First-principles data

## tetragonal Hf₂TaRu₅Si₂ (P4/mbm, No. 127)
r²SCAN results
quadrupole coupling size (Ta): 91.8 MHz
highest NQR line (Ta): 19.7 MHz
field gradient Vzz (Si): -1.26 ×10²¹ V/m²
field gradient's asymmetry (Si): 0.21

## rhombohedral C₁₂H₃₆I₄O₆S₆Zn (R3̄, No. 148)
r2SCAN+rVV10 results
field gradient Vzz (Zn): 0.42 ×10²¹ V/m²
field gradient's asymmetry (Zn): 0.00
quadrupole coupling size (Zn): 1.23 MHz
highest NQR line (Zn): 0.368 MHz
field gradient Vzz (O): 16.9 ×10²¹ V/m²
field gradient's asymmetry (O): 0.19

## cubic Ta₂WRu (Fm3̄m, No. 225)
HSE06 results
remark: without LO-TO splitting
highest zone-center phonon frequency: 222 cm-1

## monoclinic InGeO₃ (C2/c, No. 15), electrons as charge carriers
r2SCAN + spin-orbit coupling results
highest power factor over relaxation time (300 K): 9.0 ×10¹⁰ W/(m K² s)
highest power factor over relaxation time (600 K): 21 ×10¹⁰ W/(m K² s)
highest power factor over relaxation time (900 K): 29 ×10¹⁰ W/(m K² s)

## tetragonal Hf₂Pt₉Cu (P4/mmm, No. 123)
r²SCAN results
interband ε2 (0.5 eV): 48
interband ε2 (0.75 eV): 33
interband ε2 (1 eV): 27
interband ε2 (1.25 eV): 23
interband ε2 (1.5 eV): 27
interband ε2 (2 eV): 37

## monoclinic Y₃Pd₂Pt (P2₁/m, No. 11)
r²SCAN results
states at the Fermi level: 0.60 per eV per atom

## tetragonal MgIn₅Ga₂ (I4/mmm, No. 139)
r²SCAN results
formation energy: 0.06 eV/atom

## film of C2/m Ni₃Sn₄(100) on Fd3̄m YPt₂(100)
r2SCAN+rVV10 results
shortest distance across: 2.47 Å

## tetragonal AgCuIn₂S₄ (I4̄2m, No. 121), Cu vacancy, in the growth limit that most favours this defect
r2SCAN with HSE06 band edges results
formation energy with Fermi level at valence band top (charge 0): 0.93 eV
formation energy with Fermi level at valence band top (charge -1): 1.01 eV

## orthorhombic GdMnO₃ (gadolinium manganite) (Pnma, No. 62)
r2SCAN+U results
computed least direct gap: 0.47 eV

## tetragonal YRh₂B₂C (I4/mmm, No. 139), (112)-oriented surface, top layer B, then YRh₂C
r²SCAN results
surface energy: 1.71 J/m2

## Cd₀.₃₇₅Mg₀.₆₂₅S₀.₁₈₇₅Te₀.₈₁₂₅/Hg₀.₅Zn₀.₂₅Cd₀.₂₅Te heterojunction on a (001) MgS₀.₁₂₅Te₀.₈₇₅ substrate
HSE06 + spin-orbit coupling results
electron barrier from the first layer into the second: -0.853 eV
hole barrier from the first layer into the second: -0.728 eV
computed first layer's gap: 2.109 eV
computed second layer's gap: 0.528 eV

## trigonal InAl₂F₉ (P321, No. 150), temperature: 300 K
r²SCAN results
frequency below which heat is carried in 100 nm grains (50%): 82 cm-1
frequency below which heat is carried in 100 nm grains (90%): 360 cm-1

## monoclinic ScAuOSe (P2₁, No. 4)
HSE06 results
computed widest gap near the Fermi level: 2.159 eV
computed gap between filled and empty levels: 2.159 eV

## CoW2Cl10 (Cc)
r2SCAN+U+rVV10 and HSE06 results
elastic constant (C46): 1.5 GPa

## tetragonal Ag₂Au₂Sn (P4/mbm, No. 127)
r²SCAN results
formation energy: 0.00 eV/atom